PdNiSn in P21/m by PBEsol+DMFT → electronic heat capacity coefficient γ 3.879 mJ/(mol K²)
Hf4PdHg in P4/mmm by PBEsol+DMFT → electronic heat capacity coefficient γ 9.996 mJ/(mol K²)
Bi2MnF11 in C2/c by r2SCAN+U → energy above hull 34 meV/atom, states at Fermi level 0.12 per eV per atom, unenhanced Sommerfeld coefficient 3.8 mJ/(mol K²), density 5.52 g/cm³, formation energy with spin-orbit coupling -2.293 eV/atom
ScRuIrSi2 in I-4m2 by DFT-r2SCAN → energy above hull 12 meV/atom, cohesive energy 6.35 eV/atom, states at Fermi level 0.31 per eV per atom, unenhanced Sommerfeld coefficient 3.60 mJ/(mol K²), density 8.38 g/cm³, formation energy with spin-orbit coupling -0.983 eV/atom
TiIrAl2 in Cmmm by PBEsol+DMFT → electronic heat capacity coefficient γ 8.912 mJ/(mol K²)
Al4SbAs3 in P-43m by r2SCAN+rVV10 → volume at 300 K 24.41 Å³/atom, density at 300 K 3.86 g/cm³, static bulk modulus 71 GPa, bulk modulus at 0 K 70 GPa, bulk modulus at 300 K 70 GPa, heat capacity at constant pressure at 300 K 177.6 J/(mol K)
SnTa3S8 in P63mc by DFT-r2SCAN → energy above hull 59 meV/atom, cohesive energy 5.19 eV/atom, states at Fermi level 0.35 per eV per atom, unenhanced Sommerfeld coefficient 9.8 mJ/(mol K²), density 5.65 g/cm³, formation energy with spin-orbit coupling -0.958 eV/atom
SrCa2Bi2 in P-3m1 by r2SCAN+rVV10 → isochoric heat capacity (50 K) 64.0 J/(mol K), isochoric heat capacity (100 K) 99.5 J/(mol K), isochoric heat capacity (200 K) 117.0 J/(mol K), isochoric heat capacity (298 K) 121.0 J/(mol K), isochoric heat capacity (600 K) 124.0 J/(mol K), isochoric heat capacity (1000 K) 124.5 J/(mol K)
CuMn3O8 in R-3m by r2SCAN+U → energy above hull 176 meV/atom, states at Fermi level 0.03 per eV per atom, unenhanced Sommerfeld coefficient 0.8 mJ/(mol K²), density 4.49 g/cm³
Ca2Ni3 in Immm by DFT-r2SCAN → energy above hull 22 meV/atom, cohesive energy 3.72 eV/atom, states at Fermi level 0.57 per eV per atom, unenhanced Sommerfeld coefficient 6.70 mJ/(mol K²), density 4.81 g/cm³
Sc2MgZnGa2 in P-6m2 by DFT-r2SCAN → energy above hull 79 meV/atom, cohesive energy 3.29 eV/atom, states at Fermi level 0.63 per eV per atom, unenhanced Sommerfeld coefficient 8.94 mJ/(mol K²), density 4.80 g/cm³
silicon-carbon-nitrogen-hydrogen glass (17 at.% Si, 45 at.% C, 23 at.% N and 15 at.% H, density 3.127 g/cm³) by r2SCAN+rVV10 (remark: a learned potential made the glass; the glass is under strong stress; the alloy has partly unmixed) → vibrational entropy at 300 K 0.704 k_B per atom, zero-point energy 174 meV/atom